At the DFT (PBE) level, BaOs$_4$P$_{12}$ skutterudite shows a theoretical density of 7.72 g cm⁻³, a signed distance to the hull of all other phases (positive above) of 26 meV/atom, a cohesive energy E$_c$ of 5.08 eV/atom and a D(E$_F$) of 0.36 per eV per atom.
At the r²SCAN level, silicon–germanium containing 5% germanium and 10^20.3 boron atoms/cm³, annealed at 300 °C following growth at 900 °C in a hydrogen ambient of 10^−1 bar shows a log10 of the free hole concentration p in cm⁻³ of 20.30 and a dopant supersaturation of 0.313 eV.